thortveitite-type Sc<sub>2</sub>Ge<sub>2</sub>O<sub>7</sub> (C2/m), vanadium dopant on a Ge site, 12.5% V substitution | PBEsol | total spin moment m<sub>s</sub> of the cell: 1 μB | maximum local spin moment: 0.718 μB
cinnabar CdTe (P3121), Ni substituting for Cd, 16.7% Ni | PBEsol (remark: doubtful: the moment doesn't fit the electron count, so bands are partly filled on this k-mesh) | total spin moment m<sub>s</sub> of the cell: 0.666 μB | maximum local spin moment: 0.422 μB
cubic ZrV<sub>2</sub>O<sub>7</sub> (Pa-3), W dopant on a vanadium site (W<sub>V</sub>), 1/8 substitution | AM05 (remark: doubtful) | total spin moment m<sub>s</sub> of the cell: 0.221 μB | maximum local spin moment: 0.098 μB
ZnTe (P6<sub>4</sub>22), Rh dopant on a Zn site (Rh<sub>Zn</sub>), 1/12 substitution | PBEsol (remark: doubtful) | total spin moment m<sub>s</sub> of the cell: 0.331 μB | maximum local spin moment: 0.141 μB
Li<sub>7</sub>TaO<sub>6</sub> (R3), Ge dopant on a Li site (Ge<sub>Li</sub>) (site 1 of 3), 1/14 substitution | MGGAC | total spin moment m<sub>s</sub> of the cell: 0.996 μB | maximum local spin moment: 0.680 μB
Ta<sub>2</sub>O<sub>5</sub> (Cmmm), H dopant on an O site (H<sub>O</sub>) (site 3 of 3), 10% H substitution | PBEsol (remark: doubtful: the moment doesn't fit the electron count, so bands are partly filled on this k-mesh) | total spin moment m<sub>s</sub> of the cell: 0.828 μB | maximum local spin moment: 0.138 μB
CdBi<sub>2</sub>PbO<sub>6</sub> (R3), F dopant on an O site (F<sub>O</sub>) (site 1 of 2), 1/24 substitution | WC | total spin moment m<sub>s</sub> of the cell: 1 μB | maximum local spin moment: 0.208 μB
MgZnO<sub>2</sub> (I-42d), Li dopant on a Zn site (Li<sub>Zn</sub>), doped with 12.5% lithium and biaxially strained by +0.75% in the (001) plane | PBEsol (remark: doubtful: the moment doesn't fit the electron count, so bands are partly filled on this k-mesh) | total spin moment m<sub>s</sub> of the cell: 0.871 μB | maximum local spin moment: 0.078 μB
rhombohedral InGaAl₅P₇ (No. 160), v_Al⁰ defect (site 4 of 5), 42-site supercell | r2SCAN (remark: doubtful: the moment doesn't fit the electron count, so bands are partly filled on this k-mesh) | total spin moment m<sub>s</sub> of the cell: 2.777 μB | maximum local spin moment: 0.294 μB
La<sub>2</sub>Cl<sub>5</sub>At (Pm), neutral At self-interstitial (At<sub>i</sub>), periodic cell with 32 atoms | TASK | total spin moment m<sub>s</sub> of the cell: 1 μB | maximum local spin moment: 0.653 μB
CaZrV<sub>2</sub>O<sub>8</sub> (I-4m2), Ti dopant on a vanadium site (Ti<sub>V</sub>) (site 1 of 2), 1/6 substitution | r2SCAN | total spin moment m<sub>s</sub> of the cell: 1 μB | maximum local spin moment: 0.132 μB
BaHfV2O8 (P-3m1), W substituting for V, 1 in 6 | MS0 | total spin moment m<sub>s</sub> of the cell: 1 μB | maximum local spin moment: 0.225 μB
tetragonal SiS<sub>2</sub>, Fe dopant on a Si site (Fe<sub>Si</sub>), 25% Fe substitution | vdW-DF2 | total spin moment m<sub>s</sub> of the cell: 3.936 μB | maximum local spin moment: 2.818 μB
MgV2O6 (C2/m), Br substituting for O (2-fold site), 1 in 36 | PBEsol | total spin moment m<sub>s</sub> of the cell: 1 μB | maximum local spin moment: 0.585 μB
shortite Na<sub>2</sub>Ca<sub>2</sub>C<sub>3</sub>O<sub>9</sub>, B dopant on a C site (B<sub>C</sub>) (site 1 of 2), 1/6 substitution | LDA | total spin moment m<sub>s</sub> of the cell: 0.982 μB | maximum local spin moment: 0.330 μB
PdSe<sub>6</sub>Cl<sub>2</sub> (P2<sub>1</sub>/c), neutral Cl on the Pd site (Cl<sub>Pd</sub>), periodic cell with 36 atoms | rVV10 | total spin moment m<sub>s</sub> of the cell: 0.992 μB | maximum local spin moment: 0.145 μB